Computed values

Calculations on TiTa(PO<sub>4</sub>)<sub>3</sub> (#161) with HSE06 yield a high-frequency dielectric constant ε<sub>∞</sub> of 3.10, a refractive index (RI) of 1.76, an optical anisotropy Δn of 0.035, an optical reflectivity at photon energies below E<sub>g</sub> of 0.076 and an optical polarizability of 23.2 Å³ per formula unit.

Calculations on CaMgSi<sub>2</sub>N<sub>4</sub> (#7) with r²SCAN+rVV10 yield a formation energy from the elements of -1.42 eV atom⁻¹.

With r2SCAN, we obtain for ZrH on α-Ga2O3(0001) an interfacial energy σ of -4.68 J/m^2.

Calculations on the (01-18) facet of ZnAlAsS (#160) with r2SCAN yield a surface energy γ of 0.71 J/m^2.